Calculated properties

Sr3CaRh8 (space group R3m); r2SCAN; states at the Fermi level 0.75 per eV per atom
Ta5WCo6 intermetallic (space group Immm, No. 71); SevenNet-l3i5 (machine-learned potential) (remark: without LO-TO splitting); highest zone-center phonon 263 cm⁻¹
Mg8Pt2Bi3 intermetallic (space group Cmmm, No. 65), neutral point defect V(Bi) (11-fold site), 26-atom simulation cell; revTPSS; density of states within about 0.4 eV of the Fermi level 0.340 states/eV per atom
LuMgNO (space group P4/mmm, No. 123), (110) plane strained biaxially by +2%; PBEsol; energy relative to the unstrained cell 10.75 meV/atom; mean in-plane stress, positive in tension 6.974 GPa
magnesium mercury sulfide MgHg3S4 (space group P-43m, No. 215), holes; r²SCAN with spin–orbit coupling (remark: The undoped crystal's own electrons and holes change the coefficient by 10 μV/K or more up to 10¹⁹ per cm³ at 900 K, and the second set's often at heavier doping and lower temperature too. Those values hang on the gap, and on giving electrons and holes the same relaxation time. r2SCAN usually makes a gap too narrow. HSE06 gives these bands a gap of 1.36 eV); Seebeck coefficient at 300 K (doping 1e+18 per cm³) 621 μV/K; Seebeck coefficient at 300 K (doping 1e+19 per cm³) 424 μV/K; Seebeck coefficient at 300 K (doping 1e+20 per cm³) 232 μV/K; Seebeck coefficient at 300 K (doping 1e+21 per cm³) 76 μV/K
VP2S6 (space group P1, No. 1), temperature: 300 K; r²SCAN+rVV10; median speed (heat carriers along the worst direction) 1.9 km/s; median lifetime (heat carriers along the worst direction) 29 ps
Pd2Pt6Ga intermetallic (space group P42/mnm, No. 136); r2SCAN; formation energy -0.23 eV per atom
TaWCo6 (space group Pmm2), -1% biaxial strain in the (001) plane; PBEsol; magnetic moment 0.29 μB per atom
RbPtGe2 (space group Cmcm); r2SCAN; field gradient Vzz (Rb) -4.98 ×10²¹ V/m²; field gradient's asymmetry (Rb) 0.64; quadrupole coupling size (Rb) 16.1 MHz; highest NQR line (Rb) 8.58 MHz; field gradient Vzz (Ge) -2.48 ×10²¹ V/m²
Ca2PN3 (space group Cmce, No. 64), temperature: 300 K; r2SCAN; frequency below which heat is carried (50%) 97 cm-1; frequency below which heat is carried (90%) 296 cm-1
thallium yttrium scandium selenide Tl3YSc2Se6 (space group C2/m, No. 12); r²SCAN+rVV10; formation energy -1.50 eV per atom
4H-SiC (space group P63mc), B on C's site next to F on C's site; HSE06; binding energy (positive if they attract) (Fermi level at the valence band's top) 0.90 eV; binding energy (positive if they attract) (Fermi level at mid-gap) 0.90 eV; binding energy (positive if they attract) (Fermi level at the conduction band's bottom) 0.50 eV; binding energy (positive if they attract) (between neutral defects) 3.17 eV
Ni6SiAs (space group Cmcm, No. 63); r²SCAN with the coupling to phonons; Sommerfeld coefficient γ in r2SCAN 11.88 mJ/(mol K²)
rubidium thallium rhodium chloride RbTlRhCl6 (space group P312, No. 149); r²SCAN+rVV10; electrons per atom (filled shells, Rb 4p) 6.0; band centre from the valence band top (filled shells, Rb 4p) -10.17 eV; electrons per atom (filled shells, Tl 6s) 1.6; band centre from the valence band top (filled shells, Tl 6s) -4.36 eV; electrons per atom (filled shells, Tl 6p) 1.0; electrons per atom (filled shells, Rh 4d) 7.5
H3O2 (space group C2/c); r²SCAN+rVV10; energy above hull 103 meV/atom; cohesive energy 3.41 eV/atom; density 1.52 g/cm³
hafnium triselenide (space group P21/m, No. 11); r²SCAN+rVV10; exfoliation energy 20.6 meV/Å²; exfoliation energy 52 meV/atom; layer ionisation energy 5.60 eV
film of TiAl3(112) [I4/mmm] on ZnSiN2(010) [Pna21]; r²SCAN+rVV10 with HSE06 band edges (remark: this method failed a lab check: a barrier's change between two metals on one substrate); electron barrier 1.94 eV; hole barrier 2.94 eV
HfTiCu intermetallic (space group I4mm, No. 107); r2SCAN; interband ε2 (3 eV) 14; interband ε2 (5 eV) 9.9
gallium orthotantalate (space group I41md, No. 109); r2SCAN; elastic constant (C11) 454 GPa; elastic constant (C12) 50.6 GPa; elastic constant (C13) 165 GPa; elastic constant (C33) 440 GPa; elastic constant (C44) 109 GPa; elastic constant (C66) 53.7 GPa
BaGaSnH (space group P3m1); r²SCAN with spin–orbit coupling; r2SCAN gap with the coupling 0.42 eV
caesium hexachloroplumbate(IV) (space group Fm-3m, No. 225), electron transport; r²SCAN with spin–orbit coupling; Seebeck coefficient at 900 K (doping 1e+18 per cm³) -550 μV/K; Seebeck coefficient at 900 K (doping 1e+19 per cm³) -353 μV/K; Seebeck coefficient at 900 K (doping 1e+20 per cm³) -170 μV/K; Seebeck coefficient at 900 K (doping 1e+21 per cm³) -45 μV/K
lutetium cobalt gallium oxide LuCoGaO4 (space group Cm, No. 8), P = 3 GPa; HSE06; electron effective mass 0.39 electron masses
lithium hexahydridoplatinate(IV) (space group Fm-3m, No. 225), (1 1 1)-oriented surface, 3.8 Å thick; HSE06+BSE; binding energy of the lowest direct exciton 1.854 eV; energy of the lowest bright exciton 3.750 eV
scandium zinc telluride Sc6ZnTe2 (space group Pnma, No. 62); r2SCAN; volume 23.2 Å³ per atom